Simulation summary

Formula	Symmetry	Case	Method	Result	measured
SrZn2N2	P-3m1	(10-11) surface, ending in Zn over N, from the bulk band edges	HSE06	conduction band minimum below the vacuum level 1.70 eV	-
Sr2HoOsO6	C2/m, No. 12	-	r2SCAN	ΔEf -2.77 eV/atom	-
Ta4NiSi	P4/mcc, No. 124	-	r2SCAN	CIE L* 79; CIE a* 0.00; yellowness (b*) -1; C*ab 1	-
BaCa2Si3O9	P-1	electrons	r2SCAN + spin-orbit coupling	max. power factor/τ (T = 300 K) 2.8 ×10¹⁰ W/(m K² s); max. power factor/τ (T = 600 K) 7.6 ×10¹⁰ W/(m K² s); max. power factor/τ (T = 900 K) 13 ×10¹⁰ W/(m K² s)	-
CoCu	P-3m1, No. 164	pressurized to 10 GPa	PBEsol+DMFT	largest paramagnetic-state d-shell local moment at long times 0.704 μB; maximum equal-time d-shell moment 1.583 μB; quasi-particle mass in units of the bare band mass 2.019	-
BaCa2ZnO4	Cmcm, No. 63	-	r2SCAN	occupation n_5p per Ba atom 5.9; occupied Ba 5p band center relative to the valence band maximum -11.01 eV; occupation n_3d per Zn atom 9.9; occupied Zn 3d band center relative to the valence band maximum -4.97 eV; occupation n_2p per O atom 5.4; occupied O 2p band center relative to the valence band maximum -1.28 eV	-
TlRhO2(OH)2	P2_1, No. 4	-	r2SCAN+rVV10	total magnetic moment per atom 0.00 μ_B/atom	-
Cd3Pt(OH)6F2	C2/m	-	DD-RSH-CAM with spin-orbit coupling	calculated electronic band gap 5.52 eV	-
Nb4P3	Cmcm, No. 63	-	r2SCAN	ΔEf -1.01 eV/atom	-
HgCd2O3(01-12)	R-3m, No. 166	terminated by Cd over O	r2SCAN	isotropic part of the surface stress tensor (positive for tension) -0.4 N/m	-
Sr2ScWO6	P2_1/c, No. 14	-	r2SCAN+U	closest W–O contact distance 1.92 Å; closest Sc–O contact distance 2.06 Å; closest Sr–O contact distance 2.56 Å	-
CdF2(110)	P4_2/mnm, No. 136	14.5 Å thick	PBEsol	conduction band minimum below the vacuum level 5.68 eV	CdF2 (fluorite, Fm-3m): surface electron affinity = 4 eV (single crystal, photoemission yield)